First-principles data

We ran HSE on RbSbOSe (space group Cc) and found that its calculated min. direct gap is 2.82 eV, its calculated band gap with SOC is 2.60 eV and its calculated direct gap Eg,dir with spin-orbit coupling included is 2.76 eV.

We ran r2SCAN+U+rVV10 on monoclinic MnTlIBr2 (space group No. 11) and found that its calculated min. direct gap is 3.23 eV and its calculated band gap with SOC is 2.76 eV.